First-principles data

r2SCAN+rVV10 with HSE06 band edges run on PrNaTe₂ in Fd3̄m, magnesium-for-praseodymium substitution (Mg_Pr), in the growth that favours it most (remark: further charges may be stable) finished: midgap formation energy = 0.44 eV
r2SCAN meta-GGA run on ordered Hf₀.₅Zr₀.₅O₂ in Pc, gallium-for-hafnium substitution complexed with a silicon-for-hafnium substitution (Ga_Hf–Si_Hf), an ordered alloy finished: pairing energy (energy released on pairing) for Ga_Hf[1-] + Si_Hf[1+] → (Ga_Hf-Si_Hf)[0] = 0.70 eV, pairing energy (energy released on pairing) for Ga_Hf[1-] + Si_Hf[0] → (Ga_Hf-Si_Hf)[1-] = 0.56 eV
r2SCAN meta-GGA run on AgTe₂ in Pa3̄, (100) surface finished: γ_surf = 0.19 J/m2
r2SCAN with HSE06 band edges run on inverse spinel magnesium gallium oxide in P4₁22, gallium interstitial (Gaᵢ) finished: unpaired-spin count for q = +3 = 0.00, unpaired-spin count for q = +2 = 1, unpaired-spin count for q = +1 = 0.00
r2SCAN meta-GGA run on ordered PbSe₀.₈Te₀.₂ in C2/m, -0.75% uniaxial strain along [001] (remark: without LO-TO splitting) finished: highest phonon wavenumber at q = 0 (without LO–TO splitting) = 134 1/cm
DFT (PBEsol) run on ordered NaSrZn₀.₅Hg₀.₅Bi in P4̄m2, 3 + 3 superlattice (remark: doubtful: the gap is so narrow that the bands may be inverted) finished: electron effective mass m* = 0.19 m_0
r2SCAN meta-GGA run on RhTiCa in P4/nmm finished: enthalpy of formation = -0.51 eV atom⁻¹
PBEsol+DMFT at 600 K with a fixed double counting run on CoFeB₂ in Pmc2₁ finished: relative DMFT spectral weight of the magnetic ions at the poorer gap edge (taken as 0 for no gap or a gap set by a wide band) = 0.00 %, average long-lived magnetic moment of the Fe atoms from DMFT = 0.74 μB
r2SCAN shifted to the HSE06 gap run on ordered Ba₁.₅Sr₀.₅Si in Pmc2₁ finished: na(589 nm) = 3.45, refractive index nb at 589 nm = 3.59, c-axis refractive index at 589 nm = 4.06
r2SCAN meta-GGA run on SnEuSbO₆ in P312 finished: energy above the ground-state hull = 28 meV per atom, cohesive energy = 4.93 eV atom⁻¹, ρ_calc = 6.66 g/cm^3, E_form (SOC) = -2.148 eV atom⁻¹
r2SCAN with HSE06 band edges run on LiMg4Os2H13 in P63/mmc, interstitial Li (remark: further charges may be stable) finished: unpaired-spin count for q = +1 = 0.00, unpaired-spin count for q = 0 = 1
r2SCAN+U shifted to the HSE06 gap run on Fe₆OF₁₁ in Amm2 finished: na(589 nm) = 1.84, refractive index nb at 589 nm = 1.62, c-axis refractive index at 589 nm = 1.69